First-principles data

B2 RuGa (Pm3̄m) by DFT (PBEsol) -> volume of the conventional unit cell (2 atoms) 26.74 Å³, volume per atom 13.37 Å³
alpha-pentatantalum trisilicide (I4/mcm) by revPBE+D3 -> volume of the conventional unit cell 491.5 Å³, number of formula units Z 4, volume per atom 15.36 Å³
As2 Cu2 Hf1 (P3̄m1) by DFT (r2SCAN) -> volume of the conventional unit cell (5 atoms) 84.65 Å³
Au1 Cu1 Se8 Zr4 (F4̄3m) by MACE-MPA-0 (machine-learned potential) -> volume of the conventional unit cell (56 atoms) 1374 Å³